Calculations on a chromium-for-vanadium substitution in VNiGe [P63mc] (1 of 12 replaced) with r²SCAN (remark: doubtful: the cells may be in different spin or electronic states, so their differences needn't come from the stated change) yield a near-Fermi-level density of states (DOS, window half-width ≈ 0.4 eV) of 0.699 states/eV per atom, a spin polarization near E_F of 3.59 % and a total spin moment m_s of the cell of 6.101 Bohr magnetons.
Calculations on CaMg4Cu2 [P42/mnm] with r²SCAN yield a mean atoms-in-molecules (AIM) charge on Ca of 1.38 e, a mean atoms-in-molecules (AIM) charge on Mg of 1.17 e and a mean atoms-in-molecules (AIM) charge on Cu of -3.04 e.
Calculations on interstitial O in Bi2TeO6 [P21/c] (in equilibrium with the phases into which the crystal would decompose) with r2SCAN with HSE06 band edges yield a ΔH_f (E_F = E_VBM + E_g/2) of 1.42 eV.
Calculations on CeRhSi2 [Cmcm] with r²SCAN yield a Fermi-level DOS projected onto Ce 5d orbitals (per eV per Ce atom) of 0.59, a Fermi-level DOS projected onto Ce 4f orbitals (per eV per Ce atom) of 1.99, a Fermi-level DOS projected onto Rh 4d orbitals (per eV per Rh atom) of 0.35 and a Fermi-level DOS projected onto Si 3p orbitals (per eV per Si atom) of 0.26.
Calculations on a (001) slab of Ti3Mn2Cd [P4/mmm] (spin-restricted) with r²SCAN yield a surface energy per unit area of 1.19 J/m2.
With r²SCAN, we obtain for Ca2Rh3Si [R-3m] a ratio of the second-largest to the largest principal plasma energy of 0.74, a solar-weighted absorptance of a planar surface of 40 %, a light transmittance τ_v of a layer of thickness 10 nm under daylight illumination of 21 %, a localised surface plasmon Q factor (−ε_1/ε_2) for 633 nm light of 0.10, a reflectance (633 nm) of 59 % and a difference in reflectivity between polarization directions at a wavelength of 633 nm of 3 points.
With HSE, we obtain for an iron-for-platinum substitution in HfPtSi [Pnma] (1 of 8 replaced) (remark: doubtful: the moment doesn't fit the electron count, so bands are partly filled on this k-mesh) a theoretical gap between the highest occupied and lowest unoccupied levels of 0.000 eV, a total spin moment m_s of the cell of 2.5 Bohr magnetons and a maximum site-projected spin moment of 2.779 Bohr magnetons.
With r²SCAN, we obtain for Mg2Ni3Sn3 [P63/mcm] an ω_p of 5.07 eV, an RMS Fermi velocity of 6.42 ×10⁵ m/s, a λ × ρ_0 of 13.0 ×10⁻¹⁶ Ω m², a smallest intraband plasma frequency of 5.07 eV, an ω_p,max of 5.08 eV and a ρλ product along the best axis of 12.4 ×10⁻¹⁶ Ω m².